Within r2SCAN meta-GGA, LaYNi2Al4 (Amm2) is found to have a width of hyperbolic range of 0.00 eV and a mean interband ε2 from 800 to 2500 nm of 28.
Within r2SCAN meta-GGA, InLa2Mg (#47) is found to have a width of hyperbolic range of 0.00 eV and a mean interband ε2 from 800 to 2500 nm of 39.
Ag6BaSr2 (#191) was studied in r2SCAN meta-GGA, where its width of hyperbolic range equals 0.00 eV and its mean interband ε2 from 800 to 2500 nm equals 20.
Al7Ca2Cu2La (#166) was studied in r2SCAN meta-GGA, where its width of hyperbolic range equals 0.00 eV and its mean interband ε2 from 800 to 2500 nm equals 42.
Pt2W (#139) was studied in r2SCAN meta-GGA, where its width of hyperbolic range equals 0.00 eV and its mean interband ε2 from 800 to 2500 nm equals 57.
Cu3Mg4 (#139) was studied in r2SCAN meta-GGA, where its width of hyperbolic range equals 0.00 eV and its mean interband ε2 from 800 to 2500 nm equals 25.
Within r2SCAN meta-GGA, AlMnPt (#194) is found to have a width of hyperbolic range of 0.00 eV and a mean interband ε2 from 800 to 2500 nm of 21.
LaCu2Ga2 (I4/mmm) was studied in r2SCAN meta-GGA, where its width of hyperbolic range equals 0.00 eV and its mean interband ε2 from 800 to 2500 nm equals 29.
Within r2SCAN meta-GGA, Ag4GaZn2 (#65) is found to have a width of hyperbolic range of 0.00 eV and a mean interband ε2 from 800 to 2500 nm of 37.
Within r2SCAN meta-GGA, Mg2TiZn3 (#123) is found to have a width of hyperbolic range of 0.00 eV and a mean interband ε2 from 800 to 2500 nm of 48.
CaHfPd2 (#123) was studied in r2SCAN meta-GGA, where its width of hyperbolic range equals 0.00 eV and its mean interband ε2 from 800 to 2500 nm equals 31.
MgPd5Y4 (#123) was studied in r2SCAN meta-GGA, where its width of hyperbolic range equals 0.00 eV and its mean interband ε2 from 800 to 2500 nm equals 23.
Within r2SCAN meta-GGA, Ga4Sc5Zn (#123) is found to have a width of hyperbolic range of 0.00 eV and a mean interband ε2 from 800 to 2500 nm of 26.
Within r2SCAN meta-GGA, Ca5Rh3 (#193) is found to have a width of hyperbolic range of 0.00 eV and a mean interband ε2 from 800 to 2500 nm of 30.
MoTa2 (#63) was studied in r2SCAN meta-GGA, where its width of hyperbolic range equals 0.00 eV and its mean interband ε2 from 800 to 2500 nm equals 38.
HfLa3N4 (#65) was studied in r2SCAN meta-GGA, where its width of hyperbolic range equals 0.00 eV and its mean interband ε2 from 800 to 2500 nm equals 2.1.
Within r2SCAN meta-GGA, AgIr2Zn9 (#123) is found to have a width of hyperbolic range of 0.00 eV and a mean interband ε2 from 800 to 2500 nm of 50.
Br3Cl2NY4 (#12) was studied in r2SCAN+rVV10, where its width of hyperbolic range equals 0.64 eV and its mean interband ε2 from 800 to 2500 nm equals 5.1.
Within r2SCAN meta-GGA, CuGa5Pd6 (#10) is found to have a width of hyperbolic range of 0.00 eV and a mean interband ε2 from 800 to 2500 nm of 14.
Within r2SCAN meta-GGA, Ag5Al3 (#25) is found to have a width of hyperbolic range of 0.00 eV and a mean interband ε2 from 800 to 2500 nm of 46.
Y8Te3Se3S (R-3m) was studied in r2SCAN+rVV10, where its width of hyperbolic range equals 0.00 eV and its mean interband ε2 from 800 to 2500 nm equals 31.
GeSnTb (#63) was studied in r2SCAN meta-GGA, where its width of hyperbolic range equals 0.00 eV and its mean interband ε2 from 800 to 2500 nm equals 29.